According to GFN1-xTB (tight binding), Ti4AlN4 (I4/m) has a unit cell volume of 168.0 Å³ and a number of atoms in the cell of 18.